* TiPt (P4/mmm), (110) surface, 5.9 Å film: r2SCAN+SOC (remark: doubtful: it includes the strain energy of another functional's geometry) γ_surf 2.3 J m-2
* sinnerite (Cu₆As₄S₉), F_S, 1a position with (x, y, z) = (0.25, 0.49, 1.01): r2SCAN with HSE06 band edges (remark: further charges may be stable) E(0/−) - E_VBM 0.31 eV, E_CBM - E(0/−) 0.80 eV
* cubic silicon nitride, O_N: DD-RSH-CAM E(+/−) - E_VBM 4.74 eV, E_CBM - E(+/−) 0.66 eV
* Na2O (P42/mnm): DFT-LDA (remark: doubtful: it includes the strain energy of another functional's geometry) ΔEf -1.5 eV/atom [lab value: Na2O (α, cubic): formation enthalpy = -418 kJ/mol (298 K)]